Simulation summary

VASP (PBEsol with hybrid band edges) gives SnSe, doped with 10^18.41 cm⁻³ Na, grown at 300 °C with anion share 1 (remark: in holes, at the solubility limit) a log10 doping limit (cm⁻³) of 19.42.
r²SCAN predicts that LiSrN (Pnma) has a high-frequency dielectric constant ε∞ of 5.73.
r²SCAN predicts that PbYO2Cl (I4mm) has a magnetic moment per atom of 0.0 μB/atom.
HSE06 predicts that TlCuSn4Te5 (I-4) has a theoretical minimum direct band gap of 0.66 eV.